Crystal; Symmetry; System; Method; Result
tetragonal MgPt9Ga2; P4/mmm; -; DFT-r2SCAN; resistivity–mean free path product along the worst axis 12.9 ×10⁻¹⁶ Ω m²
AgInGeTe4; I-4; Sn on In's site; DD-RSH-CAM; "(0/1+) thermodynamic transition level above the valence band edge 0.94 eV; donor ionization energy (0/1+) 0.47 eV; acceptor ionization energy (1-/0) 0.99 eV; (1-/0) thermodynamic transition level below the conduction band edge 0.42 eV"